Computed values

When In0.38Zn0.36Ga0.26O1.32 glass is calculated with r²SCAN+rVV10 (remark: a learned potential made the glass), the density is 6.064 g/cm³, the Young modulus is 108.875 GPa, the average cation coordination number is 4.863, the mean nearest-neighbour bond distance is 2.042 angstrom and the ΔE_form is -1.770 eV/atom.

We ran r2SCAN on Rh3Sc4Y2B6 (space group P6/mmm) and found that its density is 5.92 g/cm³, its energy relative to competing phases is 107 meV/atom, its cohesive energy of the solid is 5.99 eV/atom and its D(EF) is 0.48 per eV per atom.

When Sn15HgS16 (space group Cmc21) is calculated with r²SCAN+rVV10, the density is 5.24 g/cm³, the energy relative to competing phases is 21 meV/atom and the cohesive energy of the solid is 3.67 eV/atom.

We ran r2SCAN on AlGaCu2Se4 (space group Aem2) and found that its density is 5.132 g/cm³, its average nearest-neighbor distance is 2.383 angstrom, its unit-cell edge length a is 7.918 angstrom, its b lattice parameter is 7.934 angstrom and its c lattice constant is 11.12 angstrom.

We ran r2SCAN on ordered Hf0.5Zr0.5 (space group P-6m2) and found that its density is 9.77 g/cm³, its energy relative to competing phases is 31 meV/atom, its cohesive energy of the solid is 6.02 eV/atom and its D(EF) is 0.68 per eV per atom.

When PtNi4Ca2As3 (space group P-4m2) is calculated with r2SCAN, the density is 7.56 g/cm³.

We ran r2SCAN on VTaC (space group P3m1) and found that its density is 10.92 g/cm³, its energy relative to competing phases is 58 meV/atom, its cohesive energy of the solid is 7.32 eV/atom and its D(EF) is 0.30 per eV per atom.

We ran r²SCAN+rVV10 on SnHgAg2Te2S2 (space group C2) and found that its density is 6.29 g/cm³ and its cohesive energy of the solid is 2.92 eV/atom.

We ran r²SCAN+rVV10 on HfAlOxNy glass (Hf:Al = 57:43, O:N = 82:18) (remark: a learned potential made the glass) and found that its density is 7.36 g/cm³.

We ran r²SCAN+U+rVV10 on GeW2O7 (space group P-1) and found that its density is 8.56 g/cm³ and its energy relative to competing phases is 45 meV/atom.

We ran r²SCAN+U on FeMgCaNaSi4O12 (space group C2) and found that its density is 3.42 g/cm³ and its energy relative to competing phases is 0 meV/atom.

We ran r²SCAN+U on NbMnSr2O6 (space group C2/c) and found that its density is 5.55 g/cm³.